formula & space group & method & result \\
\hline
Cr$_3$Sn$_4$Sb$_3$O$_{20}$ & Cmm2, orthorhombic & r²SCAN & volume of the unit cell 678.0 Å³; number of atoms in the cell 60; volume per atom 11.30 Å³ \\
NbVMn$_2$ & Cmmm, orthorhombic & HSE & unit-cell volume 102.5 Å³; number of atoms in the cell 8 \\